Crystal & Space group & Case & Functional & Remark & Only stable charge [e] \\
\hline
beta-gallium sesquioxide & - & Si-on-Ga substitution neighboring an Al-on-Ga substitution (Si_Ga–Al_Ga) & hybrid DFT (HSE06) & shallow levels aren't counted & 1 \\
anatase titanium(IV) oxide & I41/amd, no. 141 & O vacancy defect neighboring a F-on-O substitution (Vac_O–F_O) & hybrid DFT (HSE06) & shallow levels aren't counted & 3 \\
zinc-blende cadmium(II) telluride & F-43m, no. 216 & P-on-Te substitution neighboring a Ga-on-Cd substitution (P_Te–Ga_Cd) & hybrid DFT (HSE06) & shallow levels aren't counted & 0 \\